Calculated properties

When HfZr2N3 in Immm is calculated with r2SCAN, the volume of the conventional unit cell is 142.9 Å³, the number of formula units Z is 2 and the volume per atom is 11.91 Å³.
We ran GAM on orthorhombic Cu10AuAg5 in No. 71 and found that its conventional cell volume is 484.3 Å³ and its number of atoms in the cell is 32.
When triclinic ordered Ba2Sn0.5Ge0.5Se0.5S3.5 in No. 1 is calculated with MACE-MPA-0+D3(BJ) (machine-learned potential), the conventional cell volume is 400.2 Å³ and the number of atoms in the cell is 14.
We ran PET-OMat-S (machine-learned potential) on Mg5Cd2O7 in C2/m and found that its volume of the unit cell (Z = 2) is 306.2 Å³.
When rhombohedral Hg2AsBr in No. 160 is calculated with LDA, the volume of the conventional unit cell (hexagonal axes) is 362.0 Å³ and the number of formula units Z is 3.
We ran r2SCAN on Na2TlPS4 in I-42m and found that its cell volume V is 399.4 Å³ and its number of formula units Z is 2.
When orthorhombic Ag2GeTeS2 in No. 44 is calculated with r2SCAN+rVV10, the unit cell volume is 297.8 Å³, the number of atoms in the cell is 12 and the volume per atom is 24.82 Å³.
When hexagonal CuDySi in No. 194 is calculated with MACE-MPA-0 (machine-learned potential), the volume of the conventional unit cell (Z = 2) is 111.6 Å³.
We ran PBEsol on InLi3Se2 in Cmme and found that its volume of the unit cell is 701.1 Å³, its number of atoms in the cell is 24 and its volume per atom is 29.21 Å³.
We ran PBE on monoclinic SiGeN2O in No. 9 and found that its unit cell volume is 263.6 Å³, its number of formula units Z is 4 and its volume per atom is 13.18 Å³.
When rhombohedral CrSiTe3 in No. 148 is calculated with rev-vdW-DF2, the unit cell volume (hexagonal axes) is 820.6 Å³ and the number of formula units Z is 6.
When tetragonal Ir3CoLa2B4C2 in No. 115 is calculated with r2SCAN, the unit cell volume is 153.3 Å³, the number of atoms in the cell is 12 and the volume per atom is 12.77 Å³.
When Y2HfAl9 in P4/mmm is calculated with r2SCAN, the cell volume (12 atoms) is 219.2 Å³ and the volume per atom is 18.27 Å³.
We ran PET-OMAD-S+D3(BJ) (machine-learned potential) on trigonal Zn2MgS2Se in No. 156 and found that its unit cell volume is 124.3 Å³ and its number of atoms in the cell is 6.
We ran r2SCAN+rVV10 on Th2SnN2 in I4/mmm and found that its cell volume V (10 atoms) is 229.7 Å³.
When rhombohedral BiCsF6 in No. 148 is calculated with PET-MAD-S 1.6 (machine-learned potential), the unit-cell volume (hexagonal axes, 24 atoms) is 456.4 Å³ and the volume per atom is 19.02 Å³.
We ran LDA on trigonal BeV2Ti2C4 in No. 156 and found that its cell volume V is 78.21 Å³, its number of formula units Z is 1 and its volume per atom is 8.690 Å³.
When BaAu4S6 in R-3m is calculated with PBE, the unit cell volume (hexagonal axes, 33 atoms) is 1120 Å³.
We ran r2SCAN+rVV10 on monoclinic CeLaK2S4 in No. 10 and found that its cell volume V is 226.5 Å³ and its number of formula units Z is 1.
We ran r2SCAN+rVV10 on tetragonal SrBaCs2Sb2 in No. 129 and found that its volume of the conventional unit cell is 590.5 Å³ and its number of formula units Z is 2.
When hexagonal InPS2 in No. 187 is calculated with PBE, the unit cell volume is 84.45 Å³, the number of atoms in the cell is 4 and the volume per atom is 21.11 Å³.
We ran EAM (force field) on orthorhombic Ni5Co4Fe3 in No. 25 and found that its cell volume is 134.0 Å³ and its number of formula units Z is 1.
When tetragonal Ni2K2CsF7 in No. 139 is calculated with PBE+U, the unit cell volume (Z = 2) is 373.4 Å³ and the volume per atom is 15.56 Å³.
We ran r2SCAN+D4 on trigonal CdP2O6N2H6 in No. 147 and found that its unit cell volume (Z = 1) is 159.8 Å³ and its volume per atom is 9.400 Å³.